DFT results

Within HSE06, Ho3NbO7 (P-1) (remark: 4f levels left out) is found to have a computed min. direct gap of 4.46 eV.
Within r²SCAN+rVV10, the (2-1-13) facet of Zr2Te3 (R-3) (terminated by 2 Te, with Zr3Te2 beneath) is found to have a work function of 4.44 eV.
Within HSE06+D3, Heusler Ni2NbGa is found to have an E_f of -0.45 eV/atom.
Within r2SCAN, La2InAl2 (P4/mbm) is found to have an E_f of -0.51 eV/atom.
Within r2SCAN, La2Rh2Pd4B (P4/mmm) is found to have a shear modulus μ of 51.9 GPa, an E-modulus of 139 GPa, a Poisson's ratio of 0.34, a theoretical density of 10 g cm⁻³, a bulk modulus of elasticity of 140 GPa and a universal anisotropy index A^U of 0.07.
BaY(BO3)2 (C2/c) was studied in HSE06, where its max. abs. magnetic moment per O atom (within atomic spheres) equals 0.17 Bohr magnetons.
Within r2SCAN, Sr2Pt4AuSb3 (P-4m2) is found to have an imaginary part of the interband dielectric function at 0.5 eV of 26, an imaginary part of the interband dielectric function at 0.75 eV of 23, an imaginary part of the interband dielectric function at 1 eV of 18, an imaginary part of the interband dielectric function at 1.25 eV of 18, an imaginary part of the interband dielectric function at 1.5 eV of 16 and an imaginary part of the interband dielectric function at 2 eV of 16.
Within r2SCAN, Sc4C (P-3m1) is found to have an imaginary part of the interband dielectric function at 3 eV of 11 and an imaginary part of the interband dielectric function at 5 eV of 5.4.
Within r²SCAN+U, Ca3LaV4O12 (Pm) is found to have an elastic constant C11 of 320 GPa, an elastic constant C12 of 127 GPa, an elastic constant C13 of 138 GPa, an elastic constant C22 of 309 GPa, an elastic constant C23 of 124 GPa and an elastic constant C33 of 313 GPa.
Ca2ScCrO6 (P2_1/c) was studied in r²SCAN+U, where its Curie temperature (Tc) equals 51 K, its mean-field transition temperature T_MF equals 67 K, its paramagnetic Curie–Weiss temperature equals 67 K, its spin-wave bandwidth equals 58 meV, its spin-wave exchange stiffness D equals 155 meV Å² and its exchange stiffness constant A_ex equals 0.55 pJ/m.
Within r²SCAN+rVV10, YTe (P63/mmc) is found to have a N(E_F) of 0.40 per eV per atom.
Sr4Se3S (R-3m) was studied in r²SCAN+rVV10, where its Sr RMS displacement per axis at 298 K equals 0.093 Å, its Se RMS displacement per axis at 298 K equals 0.093 Å and its S RMS displacement per axis at 298 K equals 0.094 Å.
NaRe2O2Cl6 (Immm) was studied in r²SCAN+rVV10, where its L* (CIELAB colour) equals 67, its redness (a*) equals 10, its CIELAB yellow-blue coordinate b* equals 9 and its chroma (C*_ab) equals 14.
Within r²SCAN+rVV10, NaAc2USe6 (R3) is found to have an E_f of -1.82 eV/atom.
Ag2PbMgCl6 (R3) was studied in r²SCAN+rVV10, where its E(VB) − E(VB−1) equals 0.00 eV.
Within r²SCAN+rVV10, the CoAl(110)/rock salt-type TaN(110) interface is found to have a metal–substrate distance of 2.13 Å.
Within r2SCAN, Ti2RhPd (P4/mmm) is found to have an average Bader volume per Ti atom of 10.2 Å³, an average Bader volume per Rh atom of 20.2 Å³ and an average Bader volume per Pd atom of 19.7 Å³.
BaAl2O4(0001) on WSe2(0001) was studied in r²SCAN+rVV10, where its work per unit area to separate the interface into two free surfaces equals 0.43 J/m2, its minimum interfacial distance equals 2.93 Å and its interfacial dipole shift equals 0.45 eV.
Within r²SCAN+rVV10, NaMgSb (P4/nmm) (absolute temperature 300 K) is found to have a κ_L of 2.8 W/(m·K), a lattice thermal conductivity without isotope scattering of 2.8 W/(m·K), a lattice thermal conductivity κ_L for 100 nm grains of 2.0 W/(m·K), a thermal diffusivity due to phonons of 1.9 mm²/s, an isochoric heat capacity per unit volume of 1.46 MJ/(m³ K) and an anharmonic linewidth/frequency (heat-capacity-weighted, %) of 3.2.
Within r²SCAN+rVV10, Hg4ZnTe5 (R3m) is found to have a L* (CIELAB colour) of 68, a redness (a*) of 0.00, a CIELAB yellow-blue coordinate b* of 7 and a chroma (C*_ab) of 7.
Mg_{Hf}–Y_{Hf} in HZO (Pc) (chemically ordered alloy) was studied in HSE06 (remark: Mg_Hf–Y_Hf(-3) can rearrange into a lower defect; Mg_Hf–Y_Hf can rearrange into a lower defect; shallow levels aren't counted), where its lowest stable q equals -3 e.
Within r2SCAN, Ru2TiSi (Fm-3m) is found to have a nearest-neighbour Ru–Si distance of 2.58 Å and a nearest-neighbour Ru–Ti distance of 2.58 Å.
Within r²SCAN + SOC, orthorhombic yttrium molybdate (Pbcn) is found to have a spin-splitting energy ΔE (VB) of 0.00 meV, a coefficient α of the SOC-induced valence-band spin splitting of 0.00 eV Å, a conduction-band spin splitting Δ_c of 0.00 meV and a conduction-band spin-splitting coefficient α of 0.00 eV Å.
Within r2SCAN, Ba2Zn3 (Immm) is found to have an imaginary part of the interband dielectric function at 3 eV of 11 and an imaginary part of the interband dielectric function at 5 eV of 3.0.